Computed values

Formula & Symmetry & Functional & Result \\
\hline
V$_{2}$MoSe$_{4}$S$_{2}$ & P3m1 & r2SCAN+rVV10 & minimum molybdenum–sulfur bond distance d$_{min}$ 2.43 Å; minimum vanadium–selenium bond distance d$_{min}$ 2.47 Å \\
PrVGe3 & P63/mmc & r2SCAN meta-GGA & first-neighbor distance r(Ge–Ge) 2.55 Å; minimum vanadium–germanium bond distance d$_{min}$ 2.57 Å; minimum praseodymium–germanium bond distance d$_{min}$ 3.14 Å \\
Li$_{3}$Dy$_{2}$ErS$_{6}$ & C2/m & r2SCAN meta-GGA & minimum erbium–sulfur bond distance d$_{min}$ 2.71 Å; minimum lithium–sulfur bond distance d$_{min}$ 2.71 Å; minimum dysprosium–sulfur bond distance d$_{min}$ 2.73 Å \\
SrCu$_{4}$Bi & F$\bar{4}$3m & r2SCAN meta-GGA & first-neighbor distance r(Cu–Cu) 2.65 Å; minimum copper–bismuth bond distance d$_{min}$ 3.12 Å; minimum strontium–copper bond distance d$_{min}$ 3.12 Å \\
Li$_{2}$Ti$_{2}$CoRhSn$_{2}$ & P$\bar{4}$m2 & r2SCAN meta-GGA & minimum cobalt–tin bond distance d$_{min}$ 2.64 Å; minimum lithium–tin bond distance d$_{min}$ 2.64 Å; minimum lithium–titanium bond distance d$_{min}$ 2.65 Å; minimum titanium–rhodium bond distance d$_{min}$ 2.69 Å \\
Ga$_{2}$Al$_{2}$Sb$_{2}$O$_{9}$ & Pbam & r2SCAN meta-GGA & minimum gallium–oxygen bond distance d$_{min}$ 1.79 Å; minimum aluminum–oxygen bond distance d$_{min}$ 1.86 Å; minimum antimony–oxygen bond distance d$_{min}$ 2.00 Å \\
MoPt2-type CrNi$_{2}$ & - & r2SCAN meta-GGA & minimum chromium–nickel bond distance d$_{min}$ 2.47 Å \\
Y6CuS5 & C2/m & r2SCAN meta-GGA & minimum yttrium–copper bond distance d$_{min}$ 2.74 Å; minimum yttrium–sulfur bond distance d$_{min}$ 2.78 Å \\